DFT results

VSe$_{2}$ (vanadium(IV) selenide) (Fmm2) / r2SCAN+rVV10 / m$_{e}$* along c 0.77 m0 / electron effective mass along a 0.99 m0
Mn$_{2}$Fr$_{3}$Br$_{7}$ (I4/mmm) / r2SCAN+U+rVV10 / ab-plane effective electron mass 0.32 m0 / m$_{e}$* along c 0.73 m0